At the r2SCAN level, trigonal PbMgS2 in P3m1 shows a me* of 0.52 m_0.

At the r2SCAN+rVV10 level, orthorhombic Zr2TeSe2 in Immm shows a shortest Zr–Se bond length of 2.67 Å and a shortest Zr–Te bond length of 2.92 Å.

At the r2SCAN+rVV10 level, a-ZnO-In2O3-ZrO2-Ga2O3 (18.6 mol% ZrO2, 16.1 mol% In2O3 and 8.1 mol% Ga2O3, balance ZnO) (remark: a learned potential made the glass) shows a ⟨Z*⟩ of Ga of 2.95 e, a ⟨Z*⟩ of In of 3.26 e, a ⟨Z*⟩ of O of -2.19 e, a ⟨Z*⟩ of Zn of 2.14 e and a ⟨Z*⟩ of Zr of 4.91 e.

According to r2SCAN, monoclinic CaPdUSe3 in P21/m has a shortest Pd–Se bond length of 2.53 Å, a shortest U–Se bond length of 2.80 Å and a shortest Ca–Pd bond length of 3.03 Å.

According to PET-OMAD-S (machine-learned potential), tetragonal NiO in P42/mmc has a K0 of 203 GPa. As measured, NiO (bunsenite, Fm-3m) has a bulk modulus of 195 GPa (adiabatic, compression data refitted with Birch-Murnaghan equation).

At the r2SCAN level, BaOsO3 in Pm-3m (remark: metallic, and in good metals electrons carry most of the heat) shows a B/G ratio of 1.96, a speed of sound (longitudinal) of 5.87 km s⁻¹, a shear-wave speed cs of 3.23 km s⁻¹, an average speed of sound of 3.60 km s⁻¹, a TD of 455 K and a theoretical minimum κL of 1.2 W m-1 K-1.

According to r2SCAN, orthorhombic ScNiGe in Pnma (remark: without LO-TO splitting) has an ω_max(Γ) of 289 cm^-1.

According to r2SCAN+SOC, the (001) surface of Zr2BN in Cmcm (4.8 Å film) has a DOS near EF (about ±0.2 eV) of 0.544 states/eV per atom.

At the PBEsol+SOC level, double perovskite La2CoPtO6(010) surface (5.8 Å thick film) shows a net magnetic moment μ of 0.30 μ_B/atom.

According to r2SCAN, Hf3RhIr2 in P4/mmm has a modulus of elasticity in shear of 52.6 GPa, an elastic modulus (E) of 146 GPa, a negative ratio of transverse to axial strain of 0.38, a theoretical density of 16.3 g/cm3, a bulk modulus of 210 GPa and a Ranganathan–Ostoja-Starzewski anisotropy index of 1.8.

At the r2SCAN level, triclinic ZrMn3 in P1 shows a formation energy per atom of -0.08 eV per atom.

According to r2SCAN+rVV10 with HSE06 band edges, fcc Pd(100)/rhombohedral LiTaO3(11-20) (remark: this method failed a lab check: a barrier's change between two metals on one substrate) has a φBn of 1.77 eV and a φBp of 3.48 eV.

According to r2SCAN+rVV10, InSe monolayer in contact with ZrC(100) has an unrelaxed separation energy per unit area of 0.552 J/m^2, a monolayer–substrate separation of 2.971 Å, a contact work function of 4.124 eV and a vacuum level change (sheet-covered minus bare surface) of 0.085 eV.

According to HSE06, ZnAs2 in P41212 has a calculated energy band gap of 1.73 eV. When ZnAs2 (P21/c) is measured, the band gap is 0.92 eV.

According to r2SCAN with spin–orbit coupling, free carriers (electrons) in monoclinic Na3Al(HPO4)(PO4)(OH) in C2/m has a thermopower at 900 K for a doping level of 1e+18 cm⁻³ of -554 uV/K, a thermopower at 900 K for a doping level of 1e+19 cm⁻³ of -358 uV/K and a thermopower at 900 K for a doping level of 1e+20 cm⁻³ of -172 uV/K.

At the LDA level, orthorhombic MgSnN2(100) surface (5.9 Å thick film) (remark: doubtful: it includes the strain energy of another functional's geometry) shows a specific surface energy of 1.80 J/m^2.

According to PBEsol, tetragonal La4Zr4Bi3Pb in I4mm has a K0 of 71 GPa.

At the r2SCAN level, a Sn_{Ga} center in tetragonal Mg2Rh5GaB2 in P4/mbm (substituted fraction x = 1/4) shows a DOS near EF (about ±0.4 eV) of 0.251 states/eV per atom.

According to r2SCAN with spin–orbit coupling, free carriers (electrons) in rhombohedral Ca4MgSe5 in R-3m has a maximum S²σ/τ at 300 K of 10 ×10¹⁰ W/(m K² s), a maximum S²σ/τ at 600 K of 23 ×10¹⁰ W/(m K² s) and a maximum S²σ/τ at 900 K of 36 ×10¹⁰ W/(m K² s).

According to r2SCAN, Ag3Zn2 in C2/m has an average Bader volume per Ag atom of 17.5 Å^3 and an average Bader volume per Zn atom of 13.6 Å^3.

At the r2SCAN level, a Cr_{Nb} center in 2H-NbSe2 (substituted fraction x = 1/8) (remark: doubtful: it includes the strain energy of another functional's geometry) shows a substitution energy of 0.85 eV.

At the r2SCAN level, RuP3 in P-1 shows a me* of 0.78 m_0.

According to r2SCAN, rhombohedral SrZn(CO3)2 in R-3 has a K0 of 96 GPa.

According to r2SCAN, a neutral Li_{Au} center in cubic Li2AuGe in F-43m (32-atom supercell, referenced to the pure elements) has an E_form of 0.71 eV.